trigonal YSi3O (P-3m1, trigonal); DFT-r2SCAN; density ρ: 3.42 g/cc; ΔE vs. competing phases: 12 meV/atom; energy of cohesion: 5.60 eV per atom
non-crystalline Si29.6Ti2.4Al1.7O66.4; r2SCAN+rVV10 (remark: a learned potential made the glass); density ρ: 2.32 g/cc
trigonal Zr3HfAl2C2 (P-3m1, trigonal); DFT-PBEsol; density ρ: 6.537 g/cc; nearest-neighbor distance averaged over all atoms: 2.457 Å; lattice parameter a: 3.278 Å; unit cell dimension c: 28.95 Å; ⟨dNN⟩ (Hf site, 3-fold coordination): 2.256 Å
monoclinic Rb3Ca2NpSe6 (C2/m, monoclinic); r2SCAN+rVV10; density ρ: 4.72 g/cc
rhombohedral BaCo2MnO6 (R-3, rhombohedral); r2SCAN+U; density ρ: 5.20 g/cc; ΔE vs. competing phases: -13 meV/atom
Y2PdZnAl4 (Amm2); DFT-r2SCAN; density ρ: 5.048 g/cc; nearest-neighbor distance averaged over all atoms: 2.695 Å; lattice parameter a: 6.799 Å; cell length b: 4.343 Å; unit cell dimension c: 10.19 Å; ⟨dNN⟩ (Zn site, 9-fold coordination): 2.780 Å
non-crystalline Si35.1Ca8.2O13N43.6; r2SCAN+rVV10 (remark: a learned potential made the glass); density ρ: 2.958 g/cc; modulus of elasticity: 174.711 GPa; average number of nearest neighbors per cation: 4.450; average bond length d_avg: 1.943 Å; energy of formation ΔEf: -1.582 eV per atom
tetragonal YNi2Ga2 (P4/nmm, tetragonal); DFT-r2SCAN; density ρ: 7.18 g/cc
monoclinic Pd3InSi4 (C2/m, monoclinic); DFT-r2SCAN; density ρ: 6.53 g/cc; ΔE vs. competing phases: 97 meV/atom; energy of cohesion: 4.49 eV per atom; DOS at the Fermi level: 0.29 per eV per atom
HfP2Se7 (Fdd2); r2SCAN+rVV10; density ρ: 4.36 g/cc; ΔE vs. competing phases: 44 meV/atom; energy of cohesion: 3.74 eV per atom
Ta3MoO8 (I4/mmm); DFT-r2SCAN; density ρ: 10.39 g/cc; nearest-neighbor distance averaged over all atoms: 2.145 Å; lattice parameter a: 4.962 Å; unit cell dimension c: 9.953 Å; ⟨dNN⟩ (Mo site, 8-fold coordination): 2.147 Å
Cu2Hf2O5 (P21/c); DFT-r2SCAN; density ρ: 7.84 g/cc; ΔE vs. competing phases: 64 meV/atom; energy of cohesion: 6.50 eV per atom
RbTcF6 (Fm-3m), +3% biaxial strain in the (110) plane; DFT-r2SCAN; density ρ: 2.350 g/cc; nearest-neighbor distance averaged over all atoms: 1.991 Å; lattice strain perpendicular to the (110) planes: -3.210 %
non-crystalline Hf18.6Al14.5Si4.1O54.7N8.2; r2SCAN+rVV10 (remark: a learned potential made the glass); density ρ: 6.75 g/cc
amorphous Si88Mg12 oxynitride with 77% N; r2SCAN+rVV10 (remark: a learned potential made the glass); density ρ: 2.952 g/cc; modulus of elasticity: 202.620 GPa; average number of nearest neighbors per cation: 4.075; average bond length d_avg: 1.774 Å; energy of formation ΔEf: -1.462 eV per atom
trigonal MgAl4O2N4H2 (P-3m1, trigonal); r2SCAN+rVV10; density ρ: 2.92 g/cc; energy of cohesion: 5.33 eV per atom
orthorhombic CaVO3; r2SCAN+U; density ρ: 4.28 g/cc; ΔE vs. competing phases: -2 meV/atom [measured: density = 4.291 g/cm³ (perovskite type, X-ray cell volume)]
rhombohedral LaCu3O2(CO3) (R3m, rhombohedral); r2SCAN+rVV10; density ρ: 4.40 g/cc; ΔE vs. competing phases: 99 meV/atom; energy of cohesion: 5.48 eV per atom
orthorhombic Ba2Al2Te5 (Aea2, orthorhombic); DFT-r2SCAN; density ρ: 4.67 g/cc; ΔE vs. competing phases: 59 meV/atom; energy of cohesion: 3.77 eV per atom
orthorhombic ScIn2N3 (Cmc21, orthorhombic); DFT-r2SCAN; density ρ: 5.78 g/cc; ΔE vs. competing phases: 103 meV/atom; energy of cohesion: 4.55 eV per atom
rhombohedral ThMo6Te3Se5 (R3, rhombohedral); r2SCAN+rVV10; density ρ: 7.88 g/cc; energy of cohesion: 4.89 eV per atom
trigonal Rb3V5O14 (P31m, trigonal); DFT-r2SCAN; density ρ: 3.50 g/cc; ΔE vs. competing phases: -15 meV/atom; energy of cohesion: 5.52 eV per atom
monoclinic La2CoAs4 (Pm, monoclinic); DFT-r2SCAN; density ρ: 6.48 g/cc; ΔE vs. competing phases: 173 meV/atom; energy of cohesion: 4.43 eV per atom; DOS at the Fermi level: 0.36 per eV per atom
orthorhombic Ti5Ge (Cmmm, orthorhombic); DFT-r2SCAN; density ρ: 5.250 g/cc; nearest-neighbor distance averaged over all atoms: 2.755 Å; lattice parameter a: 3.942 Å; cell length b: 13.02 Å; unit cell dimension c: 3.846 Å; ⟨dNN⟩ (Ge site, 12-fold coordination): 2.858 Å
non-crystalline Si25.8Sr8.9Al7.6O28.8N28.8; r2SCAN+rVV10 (remark: a learned potential made the glass); density ρ: 3.260 g/cc; modulus of elasticity: 119.456 GPa; average number of nearest neighbors per cation: 4.688; average bond length d_avg: 2.043 Å; energy of formation ΔEf: -2.123 eV per atom